Computed values

When InGaAlN3 (space group Cm) is calculated with MACE-MPA-0 (machine-learned potential), the unit-cell volume (24 atoms) is 302.2 Å³.
When Cs2Cd3Te4 (space group Ibam) is calculated with BEEF-vdW, the unit cell volume is 1503 Å³, the number of atoms in the cell is 36 and the volume per atom is 41.74 Å³.